compound	space group	theory	result
CsCdRhBr6	No. 149	r2SCAN+rVV10 shifted to the HSE06 gap	real part of the refractive index at 589 nm with the electric field perpendicular to c 2.02; index of refraction for c-polarized light (589 nm) 1.96
Rb3O4F	No. 139	r²SCAN	atomic volume 20.2 Å³/atom